First-principles data

BiSn4S5 in I4 by r²SCAN+rVV10 -> hull distance 131 meV per atom, cohesive energy of the solid 3.54 eV/atom, DOS(EF) 0.25 per eV per atom, band value of the electronic specific heat coefficient 5.9 mJ/(mol K²), volumetric mass density 5.64 g cm⁻³, formation energy with SOC -0.348 eV/atom
MgZrPd2Cu2Al2 in P-4m2 by r2SCAN meta-GGA -> hull distance 99 meV per atom, cohesive energy of the solid 4.35 eV/atom, DOS(EF) 0.42 per eV per atom, band value of the electronic specific heat coefficient 8.00 mJ/(mol K²), volumetric mass density 6.93 g cm⁻³
ZrFe3Ge2 in P63/mmc by r2SCAN meta-GGA -> hull distance 38 meV per atom, cohesive energy of the solid 4.88 eV/atom, DOS(EF) 0.58 per eV per atom, band value of the electronic specific heat coefficient 8.28 mJ/(mol K²), volumetric mass density 7.66 g cm⁻³
Ba3Ag2Zn4 in C2/m by r2SCAN meta-GGA -> hull distance 27 meV per atom, cohesive energy of the solid 2.20 eV/atom, DOS(EF) 0.63 per eV per atom, band value of the electronic specific heat coefficient 13.23 mJ/(mol K²), volumetric mass density 5.71 g cm⁻³
ThCr2Si2-type LaCo2Si2 in I4/mmm by r2SCAN meta-GGA -> hull distance 0.0 meV per atom, cohesive energy of the solid 5.20 eV/atom, DOS(EF) 0.58 per eV per atom, band value of the electronic specific heat coefficient 6.85 mJ/(mol K²), volumetric mass density 6.41 g cm⁻³
ordered Ta5Te0.5Se1.5 in P4mm by r²SCAN+rVV10 -> hull distance 10 meV per atom, cohesive energy of the solid 7.11 eV/atom, DOS(EF) 0.61 per eV per atom, band value of the electronic specific heat coefficient 10.01 mJ/(mol K²), volumetric mass density 13.34 g cm⁻³, formation energy with SOC -0.402 eV/atom
La3Ru3Al in Cmcm by r2SCAN meta-GGA -> hull distance 72 meV per atom, cohesive energy of the solid 5.23 eV/atom, DOS(EF) 0.60 per eV per atom, band value of the electronic specific heat coefficient 9.80 mJ/(mol K²), volumetric mass density 7.89 g cm⁻³
Ti3Cr8Al in R3m by r2SCAN meta-GGA -> hull distance 202 meV per atom, cohesive energy of the solid 3.69 eV/atom, DOS(EF) 0.74 per eV per atom, band value of the electronic specific heat coefficient 20.8 mJ/(mol K²), volumetric mass density 6.21 g cm⁻³
La2ZnSi in Fm-3m by r2SCAN meta-GGA -> hull distance 112 meV per atom, cohesive energy of the solid 3.99 eV/atom, DOS(EF) 0.56 per eV per atom, band value of the electronic specific heat coefficient 5.28 mJ/(mol K²), volumetric mass density 5.97 g cm⁻³
Ba2Pt4CuZn3 in P-4m2 by r2SCAN meta-GGA -> hull distance 80 meV per atom, cohesive energy of the solid 4.13 eV/atom, DOS(EF) 0.25 per eV per atom, band value of the electronic specific heat coefficient 6.0 mJ/(mol K²), volumetric mass density 10.79 g cm⁻³, formation energy with SOC -0.583 eV/atom
CaMg3 in Cmcm by r2SCAN meta-GGA -> hull distance 53 meV per atom, cohesive energy of the solid 1.85 eV/atom, DOS(EF) 0.52 per eV per atom, band value of the electronic specific heat coefficient 4.88 mJ/(mol K²), volumetric mass density 1.75 g cm⁻³
Ti3Pt4In in Pmma by r2SCAN meta-GGA -> hull distance 80 meV per atom, cohesive energy of the solid 5.75 eV/atom, DOS(EF) 0.63 per eV per atom, band value of the electronic specific heat coefficient 11.84 mJ/(mol K²), volumetric mass density 13.51 g cm⁻³, formation energy with SOC -0.839 eV/atom
Hf4C3As in P63/mmc by r2SCAN meta-GGA -> hull distance 0.0 meV per atom, cohesive energy of the solid 7.50 eV/atom, DOS(EF) 0.20 per eV per atom, band value of the electronic specific heat coefficient 3.76 mJ/(mol K²), volumetric mass density 12.13 g cm⁻³, formation energy with SOC -1.107 eV/atom
Ta5Ru in C2/m by r2SCAN meta-GGA -> hull distance 0.0 meV per atom, cohesive energy of the solid 7.91 eV/atom, DOS(EF) 0.66 per eV per atom, band value of the electronic specific heat coefficient 9.30 mJ/(mol K²), volumetric mass density 16.24 g cm⁻³, formation energy with SOC -0.235 eV/atom
Pd4AuAl in C2/m by r2SCAN meta-GGA -> hull distance 32 meV per atom, cohesive energy of the solid 4.34 eV/atom, DOS(EF) 0.38 per eV per atom, band value of the electronic specific heat coefficient 5.28 mJ/(mol K²), volumetric mass density 11.91 g cm⁻³, formation energy with SOC -0.442 eV/atom
Mn2PaO6 in I4/mmm by r²SCAN+U -> hull distance 107 meV per atom, DOS(EF) 0.15 per eV per atom, band value of the electronic specific heat coefficient 3.15 mJ/(mol K²), volumetric mass density 7.53 g cm⁻³, formation energy with SOC -2.615 eV/atom
Mg2PdGa in P63/mmc by r2SCAN meta-GGA -> hull distance 0.0 meV per atom, cohesive energy of the solid 3.09 eV/atom, DOS(EF) 0.27 per eV per atom, band value of the electronic specific heat coefficient 2.56 mJ/(mol K²), volumetric mass density 5.20 g cm⁻³
Ba2PdAg in P4/mmm by r2SCAN meta-GGA -> hull distance 35 meV per atom, cohesive energy of the solid 3.15 eV/atom, DOS(EF) 0.54 per eV per atom, band value of the electronic specific heat coefficient 5.12 mJ/(mol K²), volumetric mass density 6.51 g cm⁻³
La8P3Te3S in R-3m by r²SCAN+rVV10 -> hull distance 56 meV per atom, cohesive energy of the solid 5.47 eV/atom, DOS(EF) 0.48 per eV per atom, band value of the electronic specific heat coefficient 16.8 mJ/(mol K²), volumetric mass density 5.68 g cm⁻³, formation energy with SOC -1.803 eV/atom
BaPb in Cmcm by r2SCAN meta-GGA -> hull distance 0.0 meV per atom, cohesive energy of the solid 3.22 eV/atom, DOS(EF) 0.28 per eV per atom, band value of the electronic specific heat coefficient 1.30 mJ/(mol K²), volumetric mass density 6.85 g cm⁻³, formation energy with SOC -0.825 eV/atom [measured: formation enthalpy -150 kJ/mol]
MnHf3N4 in I4/mmm by r2SCAN meta-GGA -> hull distance 19 meV per atom, cohesive energy of the solid 6.81 eV/atom, DOS(EF) 0.21 per eV per atom, band value of the electronic specific heat coefficient 3.92 mJ/(mol K²), volumetric mass density 11.77 g cm⁻³, formation energy with SOC -1.617 eV/atom
PrCuCd in P-62m by r2SCAN meta-GGA -> hull distance 17 meV per atom, DOS(EF) 0.87 per eV per atom, band value of the electronic specific heat coefficient 6.15 mJ/(mol K²), volumetric mass density 7.77 g cm⁻³
ScNb2Ru5B2 in Cmmm by r2SCAN meta-GGA -> hull distance 0.0 meV per atom, cohesive energy of the solid 6.66 eV/atom, DOS(EF) 0.40 per eV per atom, band value of the electronic specific heat coefficient 9.4 mJ/(mol K²), volumetric mass density 9.37 g cm⁻³
VAuGa in P21/m by r2SCAN meta-GGA -> hull distance 0.0 meV per atom, cohesive energy of the solid 3.89 eV/atom, DOS(EF) 0.27 per eV per atom, band value of the electronic specific heat coefficient 1.89 mJ/(mol K²), volumetric mass density 11.21 g cm⁻³, formation energy with SOC -0.265 eV/atom